First-principles data

## alpha-O3Rh2
DFT-r2SCAN results
heat of formation: -0.90 eV/atom
experiment: O3Rh2 (phase not stated): formation enthalpy -91.5 kcal/mol (298 K)

## WMoN (C2/m)
DFT-PBEsol results
heat of formation: -0.31 eV/atom

## FeNi3 (No. 62)
DFT-r2SCAN results
heat of formation: -0.04 eV/atom

## La2AgAuSn2 (P3m1)
DFT-r2SCAN results
heat of formation: -0.84 eV/atom

## Cl6FLi4V (No. 160)
r²SCAN+U results
heat of formation: -2.02 eV/atom

## AlCaPdSi2 (No. 119)
DFT-HSE06 results
remark: doubtful: it includes the strain energy of another functional's geometry
heat of formation: -0.68 eV/atom

## Nb3Pd2Si4Ta (No. 8)
PET-OMat-S (machine-learned potential) results
heat of formation: -0.63 eV/atom

## AlPd2Sc (No. 194)
DFT-r2SCAN results
heat of formation: -0.92 eV/atom

## Hf2TiPd (P4/mmm)
DFT-r2SCAN results
heat of formation: -0.34 eV/atom

## quaternary Heusler AlCoFeTi
DFT-r2SCAN results
heat of formation: -0.49 eV/atom

## Ir2RhTi (No. 123)
DFT-r2SCAN results
heat of formation: -0.75 eV/atom

## LaYSc2Se4 (P2/m)
DFT-r2SCAN results
heat of formation: -1.94 eV/atom

## Ga2MgO5Zn (No. 10), nonmagnetic calculation
r²SCAN+U results
heat of formation: -2.27 eV/atom

## ordered Si0.5Ge0.5O2 (No. 82)
DFT-r2SCAN results
heat of formation: -2.40 eV/atom

## N6Zn (No. 5)
PET-OMat-S (machine-learned potential) results
heat of formation: 0.29 eV/atom
experiment: N6Zn (phase not stated): formation enthalpy 52 kcal/mol (298.15 K)

## triclinic CuO4W (No. 2)
DFT-r2SCAN results
heat of formation: -1.79 eV/atom
experiment: formation enthalpy -1105 kJ/mol (298 K)

## STeTh (No. 62)
r²SCAN+rVV10 results
heat of formation: -1.98 eV/atom

## As2Ga5InN4 (No. 1)
DFT-r2SCAN results
heat of formation: -0.29 eV/atom

## Hg3Ta (No. 187)
RPA@r²SCAN results
remark: doubtful: it includes the strain energy of another functional's geometry
heat of formation: 0.26 eV/atom

## Co2Fe2GeSnTi2 (No. 99)
DFT-r2SCAN results
heat of formation: -0.29 eV/atom

## Se2Br (C2/m)
PET-MAD-S 1.6+D3(BJ) (machine-learned potential) results
heat of formation: -0.15 eV/atom

## AsMg2N3 (No. 36)
DFT-r2SCAN results
heat of formation: -0.66 eV/atom

## CMg2N4Ti (No. 13)
r²SCAN+rVV10 results
heat of formation: -1.18 eV/atom

## AlB2Li2 (No. 65)
DFT-r2SCAN results
heat of formation: -0.05 eV/atom

## Ir2Ni (No. 63)
DFT-r2SCAN results
heat of formation: 0.06 eV/atom

## AgCsO3Si (No. 12)
DFT-r2SCAN results
heat of formation: -2.00 eV/atom

## GeS4Se2Sn2 (No. 12)
DFT (LDA) results
remark: doubtful: it includes the strain energy of another functional's geometry
heat of formation: -0.41 eV/atom

## Al2Cu2SSeTe2 (No. 1)
DFT-r2SCAN results
heat of formation: -0.62 eV/atom

## CoCuRhTa (No. 216)
r²SCAN-L results
heat of formation: -0.22 eV/atom

## CuGa6Zn2 (No. 146)
DFT-r2SCAN results
heat of formation: 0.10 eV/atom

## HfTiMoS6 (R3)
mBEEF results
remark: doubtful: it includes the strain energy of another functional's geometry
heat of formation: -1.16 eV/atom

## AsSbSnSr2 (No. 11)
r²SCAN+rVV10 results
heat of formation: -0.95 eV/atom